First-principles data

## VFe11Si4 (R-3m)
DFT-r2SCAN results
remark: metallic, and in good metals electrons carry most of the heat
bulk over shear modulus: 2.04
longitudinal sound speed: 6.21 km/s
transverse sound speed: 3.38 km/s
mean sound speed: 3.77 km/s
Debye temperature: 503 K
minimum lattice thermal conductivity: 1.5 W/(m K)

## HfTiMoRh (P4mm)
DFT-r2SCAN results
remark: metallic, and in good metals electrons carry most of the heat
bulk over shear modulus: 3.21
longitudinal sound speed: 4.94 km/s
transverse sound speed: 2.32 km/s
mean sound speed: 2.61 km/s
Debye temperature: 306 K
minimum lattice thermal conductivity: 0.83 W/(m K)

## monoclinic MoGa2CaO6 (C2/c)
r2SCAN+U results
bulk over shear modulus: 2.91
longitudinal sound speed: 6.80 km/s
transverse sound speed: 3.30 km/s
mean sound speed: 3.71 km/s
Debye temperature: 477 K
minimum lattice thermal conductivity: 1.4 W/(m K)

## monoclinic CoBi4S7 (C2/m)
DFT-r2SCAN results
bulk over shear modulus: 1.83
longitudinal sound speed: 3.23 km/s
transverse sound speed: 1.82 km/s
mean sound speed: 2.02 km/s
Debye temperature: 208 K
minimum lattice thermal conductivity: 0.46 W/(m K)